With r2SCAN+rVV10, we obtain for Cs<sub>5</sub>TaS<sub>4</sub>Br<sub>2</sub> (space group Amm2) a hole mass (along a) of 1.5 m_e and a hole mass (along c) of 44 m_e.
With r²SCAN, we obtain for the (010) surface of La2Cu2O5 (space group Pbam) (5.2 Å film) a density of states within about 0.2 eV of the Fermi level of 0.301 states/eV per atom.
Calculations on a germanium vacancy in AuGeAs (space group C2) (at the chemical potential limit most favorable to the defect) with r2SCAN with HSE06 band edges (remark: further charges may be stable) yield a formation energy with Fermi level in mid gap of 1.96 eV.
Calculations on a tellurium vacancy in scandium tellurate (space group P4<sub>2</sub>/mnm) with r2SCAN with HSE06 band edges yield a zero phonon line (electron capture at charge -3) of 2.20 eV, a relaxation energy (electron capture at charge -3) of 1.26 eV, a mean phonon energy (electron capture at charge -3) of 85 meV, a lower bound on the Huang Rhys factor (electron capture at charge -3) of 14.8, a classical barrier to nonradiative capture (electron capture at charge -3) of 0.18 eV and an emission peak if radiative (electron capture at charge -3) of 0.94 eV.
Calculations on a R-3m PtCoO<sub>2</sub>(0001)/Pm-3m Rb<sub>3</sub>AuO(110) stack with r2SCAN+rVV10 yield a shortest distance across of 2.66 Å and an interface dipole of 6.17 eV.
Calculations on Hf<sub>4</sub>FeRu<sub>3</sub> (space group Pmmm) with r²SCAN yield a calculated band gap with spin-orbit coupling of 0.00 eV.
Calculations on Cu<sub>5</sub>MnF<sub>12</sub> (space group C2/m) with r2SCAN+U yield a mean electron mass of 3.10 m_e.
With r2SCAN with HSE06 band edges, we obtain for oxygen on the fluorine site in Rb<sub>2</sub>NaAl<sub>6</sub>F<sub>21</sub> (space group C2) (4c site (0.03, 0.65, 0.29), most favorable growth conditions for this defect) (remark: By its imaginary polar vibration the perfect crystal would distort at 0 K, and these numbers are for the undistorted form) a formation energy with Fermi level at valence band top (charge 0) of 1.75 eV and a formation energy with Fermi level at valence band top (charge -1) of 6.08 eV.